First-principles data

RPBE run on rock-salt MnO [Fm-3m] finished: unit cell volume = 90.48 Å³, number of formula units Z = 4
MACE-MPA-0 (machine-learned potential) run on Ni4Cd3Al [I4/mmm] finished: conventional cell volume = 233.3 Å³, number of formula units Z = 2
MS2 run on LiCaP [P-6m2] finished: cell volume V = 59.51 Å³, number of atoms in the cell = 3, volume per atom = 19.84 Å³
DFT (PBEsol) run on HfRh2Al5 [I4/mmm] finished: volume of the unit cell (Z = 2) = 243.1 Å³
PET-MAD-S 1.6 (machine-learned potential) run on MgHgS2 [P3m1] finished: conventional cell volume = 97.75 Å³, number of atoms in the cell = 4
HSEsol run on B2NP [P3m1] finished: volume of the unit cell = 34.27 Å³, number of formula units Z = 1, volume per atom = 8.566 Å³
hybrid DFT (HSE06) run on HfZr7C4N [R3m] finished: unit cell volume (hexagonal axes, 39 atoms) = 606.5 Å³, volume per atom = 15.55 Å³
r2SCAN+D3(BJ) run on Sn2SiS3Se3 [P3m1] finished: conventional cell volume (Z = 1) = 207.6 Å³
DFT (r2SCAN) run on ThRhSb [P63mc] finished: volume of the unit cell (Z = 2) = 152.3 Å³, volume per atom = 25.38 Å³
r2SCAN+rVV10 run on LiAg2VSe4 [I-42m] finished: unit cell volume = 391.8 Å³, number of atoms in the cell = 16, volume per atom = 24.49 Å³
DFT (PBE) run on Cu2ICl [P-4m2] finished: unit cell volume = 96.51 Å³, number of formula units Z = 1, volume per atom = 24.13 Å³
DFT (PBE) run on Be2TeS [P-4m2] finished: volume of the conventional unit cell = 73.62 Å³, number of formula units Z = 1
DFT (PBEsol) run on Pd4Cu [I4/mmm] finished: unit-cell volume = 139.4 Å³, number of atoms in the cell = 10
SevenNet-0 (machine-learned potential) run on HfO2 [P42/nmc] finished: unit cell volume (6 atoms) = 67.67 Å³
MACE-MPA-0 (machine-learned potential) run on Nb finished: unit cell volume = 36.50 Å³, number of atoms in the cell = 2
DFT (r2SCAN) run on AgZn2GaS4 [I-42m] finished: volume of the conventional unit cell = 328.0 Å³, number of formula units Z = 2, volume per atom = 20.50 Å³
DFT (r2SCAN) run on RbAl6Si2F27 [C2] finished: unit cell volume = 815.0 Å³, number of atoms in the cell = 72
hybrid DFT (HSE06) run on TiNi2Al5 [P2/m] finished: unit cell volume = 112.7 Å³, number of atoms in the cell = 8
DFT (PBE) run on TaAlN2 [P-6] finished: unit cell volume (Z = 3) = 130.1 Å³
SevenNet-l3i5 (machine-learned potential) run on RbZnCO3F [P-6m2] finished: cell volume V = 97.98 Å³, number of atoms in the cell = 7, volume per atom = 14.00 Å³
LAK run on InGaN2 [P4/mmm] finished: cell volume V (4 atoms) = 45.98 Å³
HSE06+D3 run on BaZnAsI [R-3m] finished: unit cell volume (hexagonal axes, Z = 6) = 785.8 Å³
DFT (r2SCAN) run on Nb4VRu [P4/mmm] finished: unit-cell volume = 98.84 Å³, number of formula units Z = 1
DFT (r2SCAN) run on W5Mn2B13 [P-6m2] finished: conventional cell volume = 185.8 Å³, number of atoms in the cell = 20, volume per atom = 9.290 Å³